Calculated properties

With DFT (PBEsol), we obtain for monoclinic Pb3Hg2S2Te3 (Cm) (uniaxial [010] strain of +1.6%) a distance from Te to its farthest first-shell neighbor of 3.217 Å and a strain averaged over the two transverse directions of -0.526 %.

With DFT (r2SCAN), we obtain for Cd6S2SeTe3 (Cm) (+1% biaxial strain in the (001) plane) a distance from Te to its farthest first-shell neighbor of 2.869 Å and a lattice strain perpendicular to the (001) planes of -1.313 %.